First-principles data

[PBE+D3(BJ)] ZrSeTe (space group P3m1, No. 156): volume of the unit cell = 79.38 Å³, number of atoms in the cell = 3, volume per atom = 26.46 Å³
[PBE] Li2In (space group Cmcm): unit-cell volume = 225.4 Å³, number of atoms in the cell = 12, volume per atom = 18.78 Å³
[PBE] β-Nb2N: volume of the unit cell (Z = 3) = 121.8 Å³
[r2SCAN] RuCaN (space group P42/mmc, No. 131): unit-cell volume (Z = 2) = 94.44 Å³
[PET-OMat-S (machine-learned potential)] Cu3LiNa2Si6 (space group R32, No. 155): unit cell volume (hexagonal axes) = 785.2 Å³, number of atoms in the cell = 36
[r2SCAN] Mo2ZrO5 (space group P1, No. 1): cell volume V (Z = 8) = 761.0 Å³
[HSE06] Cd3Be2SSe4 (space group I-4m2, No. 119): cell volume (Z = 2) = 459.7 Å³
[r2SCAN+rVV10] MgSbO(BO3) (space group Pnma): volume of the conventional unit cell (28 atoms) = 341.3 Å³
[PBEsol] Pb2LiCsBr6 (space group P4/mmm, No. 123): conventional cell volume = 400.9 Å³, number of formula units Z = 1
[PBEsol] Cd8S7O (space group P3m1): cell volume = 377.4 Å³, number of formula units Z = 1, volume per atom = 23.59 Å³
[PBEsol] GaAg2Y3 (space group C2/m, No. 12): cell volume = 273.0 Å³, number of formula units Z = 2
[CHGNet 0.3.0+D3(BJ) (machine-learned potential)] Ga3InAs2Sb2 (space group Pm, No. 6): conventional cell volume = 214.2 Å³, number of atoms in the cell = 8
[r2SCAN+U] ZnBa2Si2O7 (space group P-421m, No. 113): unit cell volume = 365.0 Å³, number of atoms in the cell = 24, volume per atom = 15.21 Å³
[r2SCAN] Co4AsP3O4 (space group Cm, No. 8): volume of the conventional unit cell = 262.0 Å³, number of formula units Z = 2
[r2SCAN] GaPd5Pt6 (space group Immm, No. 71): cell volume = 360.6 Å³, number of formula units Z = 2, volume per atom = 15.03 Å³
[PBE] H3OLuF4 (space group Cc, No. 9): unit cell volume (36 atoms) = 374.4 Å³
[r2SCAN] Y4Ru2Rh (space group R-3m): conventional cell volume (hexagonal axes, 21 atoms) = 466.6 Å³
[r2SCAN+U] VZnMgO4 (space group P4122, No. 91): unit cell volume (28 atoms) = 291.8 Å³, volume per atom = 10.42 Å³
[PBEsol] Cd2Cs2OSe2 (space group P-1, No. 2): volume of the unit cell (Z = 1) = 200.9 Å³
[r2SCAN] GaPbIO6 (space group P312, No. 149): unit cell volume (9 atoms) = 125.0 Å³
[SCAN] cubic ZnS: unit cell volume (Z = 4) = 154.9 Å³
[r2SCAN] Re5V3B4 (space group P1, No. 1): volume of the unit cell (12 atoms) = 132.6 Å³
[LDA] Al3BAs4 (space group Amm2, No. 38): unit-cell volume (Z = 2) = 319.3 Å³
[MACE-MPA-0 (machine-learned potential)] MnCo3Fe4 (space group Cmmm, No. 65): cell volume V (16 atoms) = 185.5 Å³
[r2SCAN+rVV10] C10H8F3NO3S (space group P21, No. 4): unit-cell volume = 520.0 Å³, number of formula units Z = 2
[PBE] TaSi4C5 (space group P3m1): volume of the unit cell = 113.6 Å³, number of formula units Z = 1, volume per atom = 11.36 Å³
[PBE+D3(BJ)] 1T-HfSe2 (space group P-3m1, No. 164): volume of the unit cell (Z = 1) = 72.62 Å³
[r2SCAN] BiAl5Ga4Sb6As2 (space group P1, No. 1): unit cell volume = 502.4 Å³, number of formula units Z = 1
[LDA] Cd2PI (space group R3m): unit cell volume (hexagonal axes) = 353.6 Å³, number of atoms in the cell = 12
[r2SCAN+U] Sr8Ti7O20(O2)2 (space group P-1): unit cell volume = 952.4 Å³, number of atoms in the cell = 78
[HSE06+D3] Bi2STeCl2 (space group P3m1, No. 156): unit cell volume = 186.9 Å³, number of atoms in the cell = 6
[PBEsol] CdZnSSe (space group R3m): volume of the conventional unit cell (hexagonal axes) = 281.8 Å³, number of formula units Z = 3, volume per atom = 23.49 Å³